DFT results

compound & symmetry & method & result \\
\hline
K4Bi3SbO12 & R3 & r2SCAN & unit cell volume (hexagonal axes, Z = 9) 2941 Å³ \\
tin tungsten chloride Sn2W3Cl14 & P1 & r2SCAN+U+rVV10 & cell volume V 1020 Å³; number of formula units Z 2 \\
BaSrNH & R3m & r2SCAN & unit-cell volume (hexagonal axes) 261.8 Å³; number of atoms in the cell 12; volume per atom 21.82 Å³ \\
ordered Ba0.5Sr0.5PbBr4 & Pmmm & r2SCAN+rVV10 & unit cell volume 406.8 Å³; number of atoms in the cell 12 \\
GeSiC3 & Imm2 & r2SCAN & unit-cell volume 199.1 Å³; number of formula units Z 4 \\
platinum diselenide & P2_1/c & r2SCAN+D4 & cell volume V 136.3 Å³; number of atoms in the cell 6 \\
Sr2MgV2O8 & R-3m & PBEsol & unit cell volume (hexagonal axes) 515.8 Å³; number of formula units Z 3 \\
B1 zinc selenide & - & r2SCAN-L & cell volume V (8 atoms) 152.0 Å³ \\